EuFr$_{3}$F$_{6}$ (R$\bar{3}$m, No. 166) by r2SCAN meta-GGA -> number of 5d electrons per europium atom in filled states 1.0, occupied Eu 5d band centre relative to the VBM -3.21 eV, number of 4f electrons per europium atom in filled states 6.1, occupied Eu 4f band centre relative to the VBM -0.61 eV, number of 2p electrons per fluorine atom in filled states 5.7, occupied F 2p band centre relative to the VBM -2.51 eV
BeFr$_{3}$Cl$_{5}$ (I4/mcm, No. 140) by r2SCAN+rVV10 -> number of 3p electrons per chlorine atom in filled states 5.6, occupied Cl 3p band centre relative to the VBM -1.18 eV
La$_{2}$C$_{2}$Bi (C2/c, No. 15) by r2SCAN meta-GGA -> number of 5d electrons per lanthanum atom in filled states 1.8, band center ε_5d − E$_{F}$ of occupied La states -2.68 eV, number of 4f electrons per lanthanum atom in filled states 0.2, band center ε_4f − E$_{F}$ of occupied La states -1.73 eV, number of 2p electrons per carbon atom in filled states 3.0, band center ε_2p − E$_{F}$ of occupied C states -4.56 eV
Co$_{4}$Cu$_{3}$BiO$_{12}$ (Im$\bar{3}$, No. 204) by r2SCAN+U -> number of 6s electrons per bismuth atom in filled states 1.9, occupied Bi 6s band centre relative to the VBM -8.02 eV, number of 6p electrons per bismuth atom in filled states 1.2, occupied Bi 6p band centre relative to the VBM -4.21 eV, number of 3d electrons per copper atom in filled states 9.1, occupied Cu 3d band centre relative to the VBM -4.22 eV
Zn$_{2}$Cu$_{7}$Mg$_{3}$ (R$\bar{3}$m, No. 166) by r2SCAN meta-GGA -> number of 3d electrons per copper atom in filled states 9.8, band center ε_3d − E$_{F}$ of occupied Cu states -3.19 eV, number of 3d electrons per zinc atom in filled states 10, band center ε_3d − E$_{F}$ of occupied Zn states -7.71 eV
La4Ni2Zn3 (C2/m) by r2SCAN meta-GGA -> number of 5d electrons per lanthanum atom in filled states 2.6, band center ε_5d − E$_{F}$ of occupied La states -1.67 eV, number of 4f electrons per lanthanum atom in filled states 0.2, band center ε_4f − E$_{F}$ of occupied La states -1.29 eV, number of 3d electrons per nickel atom in filled states 8.9, band center ε_3d − E$_{F}$ of occupied Ni states -1.97 eV
Fr$_{2}$SeBr$_{4}$Cl$_{2}$ (I4/mmm, No. 139) by r2SCAN+rVV10 -> number of 4p electrons per selenium atom in filled states 3.1, number of 4p electrons per bromine atom in filled states 5.4, occupied Br 4p band centre relative to the VBM -1.19 eV, number of 3p electrons per chlorine atom in filled states 5.4, occupied Cl 3p band centre relative to the VBM -1.77 eV
SrPd2Sn (R-3m) by r2SCAN meta-GGA -> number of 4d electrons per palladium atom in filled states 9.5, band center ε_4d − E$_{F}$ of occupied Pd states -3.00 eV, number of 5s electrons per tin atom in filled states 1.5, band center ε_5s − E$_{F}$ of occupied Sn states -7.81 eV, number of 5p electrons per tin atom in filled states 3.1, band center ε_5p − E$_{F}$ of occupied Sn states -2.78 eV
Zn$_{2}$AgY$_{2}$ (C2/m, No. 12) by r2SCAN meta-GGA -> number of 4d electrons per yttrium atom in filled states 2.3, band center ε_4d − E$_{F}$ of occupied Y states -1.65 eV, number of 4d electrons per silver atom in filled states 9.8, band center ε_4d − E$_{F}$ of occupied Ag states -5.34 eV, number of 3d electrons per zinc atom in filled states 9.9, band center ε_3d − E$_{F}$ of occupied Zn states -7.31 eV
Co$_{6}$Ge$_{2}$B (Amm2, No. 38) by r2SCAN meta-GGA -> number of 3d electrons per cobalt atom in filled states 7.9, band center ε_3d − E$_{F}$ of occupied Co states -2.48 eV, number of 4s electrons per germanium atom in filled states 1.4, band center ε_4s − E$_{F}$ of occupied Ge states -10.21 eV, number of 4p electrons per germanium atom in filled states 3.1, band center ε_4p − E$_{F}$ of occupied Ge states -4.93 eV
ZrIrGa (P-62m) by r2SCAN meta-GGA -> number of 4p electrons per gallium atom in filled states 2.3, band center ε_4p − E$_{F}$ of occupied Ga states -3.26 eV
TiInZnF$_{6}$ (C2/c, No. 15) by r2SCAN+U -> number of 3d electrons per zinc atom in filled states 10, occupied Zn 3d band centre relative to the VBM -6.10 eV, number of 5s electrons per indium atom in filled states 1.9, occupied In 5s band centre relative to the VBM -2.25 eV, number of 5p electrons per indium atom in filled states 0.3, occupied In 5p band centre relative to the VBM -5.84 eV
HoHP4O12 (P21/c) by r2SCAN meta-GGA -> number of 2p electrons per oxygen atom in filled states 5.0, occupied O 2p band centre relative to the VBM -2.83 eV
Ba$_{3}$ScCO$_{3}$F$_{7}$ (Cmcm, No. 63) by r2SCAN meta-GGA -> number of 5p electrons per barium atom in filled states 5.9, occupied Ba 5p band centre relative to the VBM -9.77 eV, number of 3d electrons per scandium atom in filled states 1.0, occupied Sc 3d band centre relative to the VBM -3.35 eV, number of 2p electrons per carbon atom in filled states 1.4, occupied C 2p band centre relative to the VBM -5.22 eV
CuNiCrO4 (Imma) by r2SCAN+U -> number of 2p electrons per oxygen atom in filled states 5.0, band center ε_2p − E$_{F}$ of occupied O states -3.86 eV
Cu$_{2}$TlO$_{2}$ (Imma, No. 74) by r2SCAN+U -> number of 6s electrons per thallium atom in filled states 1.7, occupied Tl 6s band centre relative to the VBM -4.35 eV, number of 6p electrons per thallium atom in filled states 0.9, occupied Tl 6p band centre relative to the VBM -3.52 eV, number of 3d electrons per copper atom in filled states 9.4, occupied Cu 3d band centre relative to the VBM -3.35 eV
CuIrRuSi (F$\bar{4}$3m, No. 216) by r2SCAN meta-GGA -> number of 3p electrons per silicon atom in filled states 2.8, band center ε_3p − E$_{F}$ of occupied Si states -5.00 eV
Ir$_{3}$Co$_{5}$La$_{16}$ (Cm, No. 8) by r2SCAN meta-GGA -> number of 5d electrons per iridium atom in filled states 8.0, band center ε_5d − E$_{F}$ of occupied Ir states -2.97 eV
Ga$_{2}$Ca$_{5}$As$_{6}$ (Pbam, No. 55) by r2SCAN meta-GGA -> number of 4s electrons per gallium atom in filled states 1.1, occupied Ga 4s band centre relative to the VBM -7.37 eV, number of 4p electrons per gallium atom in filled states 2.0, number of 4s electrons per arsenic atom in filled states 1.7, occupied As 4s band centre relative to the VBM -10.59 eV, number of 4p electrons per arsenic atom in filled states 4.3
BaZnSi (P63/mmc) by r2SCAN meta-GGA -> number of 5p electrons per barium atom in filled states 6.0, band center ε_5p − E$_{F}$ of occupied Ba states -13.66 eV, number of 3d electrons per zinc atom in filled states 10, band center ε_3d − E$_{F}$ of occupied Zn states -7.31 eV, number of 3p electrons per silicon atom in filled states 4.2, band center ε_3p − E$_{F}$ of occupied Si states -1.73 eV
InNaGe$_{2}$Cl$_{6}$ (C2/c, No. 15) by r2SCAN+rVV10 -> number of 5s electrons per indium atom in filled states 2.0, occupied In 5s band centre relative to the VBM -1.84 eV, number of 5p electrons per indium atom in filled states 0.7, number of 4s electrons per germanium atom in filled states 1.8, occupied Ge 4s band centre relative to the VBM -5.55 eV, number of 4p electrons per germanium atom in filled states 1.7
Re$_{2}$Nd$_{4}$O$_{11}$ (P4$_{2}$/n, No. 86) by r2SCAN meta-GGA -> number of 5d electrons per neodymium atom in filled states 1.2, occupied Nd 5d band centre relative to the VBM -4.49 eV, number of 5d electrons per rhenium atom in filled states 4.3, occupied Re 5d band centre relative to the VBM -5.43 eV, number of 2p electrons per oxygen atom in filled states 4.8, occupied O 2p band centre relative to the VBM -4.17 eV
Sc$_{8}$C$_{4}$O (R$\bar{3}$m, No. 166) by r2SCAN meta-GGA -> number of 3d electrons per scandium atom in filled states 1.7, band center ε_3d − E$_{F}$ of occupied Sc states -1.96 eV, number of 2p electrons per carbon atom in filled states 3.5, band center ε_2p − E$_{F}$ of occupied C states -2.07 eV, number of 2p electrons per oxygen atom in filled states 5.0, band center ε_2p − E$_{F}$ of occupied O states -5.19 eV
Au$_{3}$Ta$_{2}$Ti$_{4}$C$_{3}$ (C2/c, No. 15) by r2SCAN meta-GGA -> number of 3d electrons per titanium atom in filled states 2.8, band center ε_3d − E$_{F}$ of occupied Ti states -2.42 eV, number of 5d electrons per tantalum atom in filled states 3.9, band center ε_5d − E$_{F}$ of occupied Ta states -3.21 eV, number of 5d electrons per gold atom in filled states 9.6, band center ε_5d − E$_{F}$ of occupied Au states -4.76 eV
C$_{12}$H$_{12}$Cu$_{3}$N$_{8}$ (P$\bar{1}$, No. 2) by r2SCAN+rVV10 -> number of 3d electrons per copper atom in filled states 9.5, occupied Cu 3d band centre relative to the VBM -1.81 eV, number of 2p electrons per carbon atom in filled states 2.7, occupied C 2p band centre relative to the VBM -5.75 eV, number of 2p electrons per nitrogen atom in filled states 3.7, occupied N 2p band centre relative to the VBM -5.52 eV
Zr$_{2}$Gd$_{2}$O$_{7}$ (P2$_{1}$/c, No. 14) by r2SCAN meta-GGA -> number of 5d electrons per gadolinium atom in filled states 1.2, occupied Gd 5d band centre relative to the VBM -2.37 eV, number of 4f electrons per gadolinium atom in filled states 7.1, occupied Gd 4f band centre relative to the VBM -2.11 eV, number of 4d electrons per zirconium atom in filled states 1.8, occupied Zr 4d band centre relative to the VBM -3.01 eV
In$_{2}$Ni$_{9}$Mo (P4/mmm, No. 123) by r2SCAN meta-GGA -> number of 4d electrons per molybdenum atom in filled states 5.3, band center ε_4d − E$_{F}$ of occupied Mo states -3.86 eV, number of 3d electrons per nickel atom in filled states 8.9, band center ε_3d − E$_{F}$ of occupied Ni states -1.99 eV, number of 5s electrons per indium atom in filled states 1.3, band center ε_5s − E$_{F}$ of occupied In states -6.84 eV
AlSCl$_{7}$ (Pc, No. 7) by r2SCAN+rVV10 -> number of 3p electrons per aluminum atom in filled states 1.5, number of 3p electrons per sulfur atom in filled states 3.2, number of 3p electrons per chlorine atom in filled states 5.3, occupied Cl 3p band centre relative to the VBM -1.75 eV
Ag$_{3}$TeSe$_{2}$ (C2/m, No. 12) by r2SCAN+rVV10 -> number of 4p electrons per selenium atom in filled states 4.6, band center ε_4p − E$_{F}$ of occupied Se states -3.09 eV
Ce₂MnO₂Te₂ (C2/m) by r2SCAN meta-GGA -> number of 5d electrons per cerium atom in filled states 1.5, occupied Ce 5d band centre relative to the VBM -4.36 eV, number of 4f electrons per cerium atom in filled states 1.2, occupied Ce 4f band centre relative to the VBM -0.38 eV, number of 3d electrons per manganese atom in filled states 5.3, occupied Mn 3d band centre relative to the VBM -3.63 eV
Sn$_{4}$Mn$_{4}$La$_{3}$ (Immm, No. 71) by r2SCAN meta-GGA -> number of 5s electrons per tin atom in filled states 1.4, band center ε_5s − E$_{F}$ of occupied Sn states -7.77 eV, number of 5p electrons per tin atom in filled states 3.2, band center ε_5p − E$_{F}$ of occupied Sn states -2.44 eV
ZnRhMg$_{2}$Ba (P4/mmm, No. 123) by r2SCAN meta-GGA -> number of 5p electrons per barium atom in filled states 6.0, band center ε_5p − E$_{F}$ of occupied Ba states -14.29 eV, number of 4d electrons per rhodium atom in filled states 9.1, band center ε_4d − E$_{F}$ of occupied Rh states -2.24 eV, number of 3d electrons per zinc atom in filled states 10, band center ε_3d − E$_{F}$ of occupied Zn states -6.85 eV